Computed values

Compound	Space group	Functional	Directionally averaged Drude plasma energy [eV]
C₆FSr	P6̄m2	r2SCAN, from the Fermi surface	4.86